DFT results

Cr6PdGa (Pm-3) / PET-OMat-S (machine-learned potential) / volume of the conventional unit cell: 98.74 Å³ / number of formula units Z: 1
Rh3Pb2Sb (P6/mmm) / r2SCAN / volume of the conventional unit cell (Z = 1): 122.8 Å³
B2 PdCu (Pm-3m) / PBEsol / volume of the conventional unit cell (Z = 1): 26.01 Å³ / volume per atom: 13.01 Å³
AuRu2Sc3 (P4/mmm, tetragonal) / PBEsol / volume of the conventional unit cell (6 atoms): 100.6 Å³
ScBC3 (Pbam, orthorhombic) / PBE / volume of the conventional unit cell: 178.0 Å³ / number of formula units Z: 4
SnCuSbSe3 (P21/m, monoclinic) / PBEsol / volume of the conventional unit cell (Z = 2): 285.6 Å³
CdHgSe2 (P-4m2, tetragonal) / r2SCAN+rVV10 / volume of the conventional unit cell: 114.8 Å³ / number of atoms in the cell: 4
LiCo11Ga24 (I4/mmm) / r2SCAN / volume of the conventional unit cell (72 atoms): 1059 Å³
HfSi2N4 (I-4) / PBE / volume of the conventional unit cell (Z = 2): 168.7 Å³
Cu2B2SSe3 (Pc) / r2SCAN / volume of the conventional unit cell: 258.3 Å³ / number of formula units Z: 2 / volume per atom: 16.15 Å³
tetragonal uranium disilicide / PBE+D3 / volume of the conventional unit cell: 208.7 Å³ / number of atoms in the cell: 12
Y4S3 (Cmmm) / r2SCAN / volume of the conventional unit cell (14 atoms): 327.3 Å³ / volume per atom: 23.38 Å³
UAu2K2Te4 (C2/m, monoclinic) / r2SCAN+rVV10 / volume of the conventional unit cell (Z = 2): 555.8 Å³ / volume per atom: 30.88 Å³
Ca2Co4B4ON (Cmmm) / PBEsol / volume of the conventional unit cell (24 atoms): 242.5 Å³
CdAu2GeTe4 (Amm2, orthorhombic) / CHGNet 0.3.0 (machine-learned potential) (remark: doubtful: it relaxed to a cell whose proportions differ from the given one's by over 8%) / volume of the conventional unit cell (Z = 2): 531.8 Å³ / volume per atom: 33.23 Å³
Ge2BiSbTe5 (Cm) / PET-OMat-S (machine-learned potential) / volume of the conventional unit cell (18 atoms): 598.7 Å³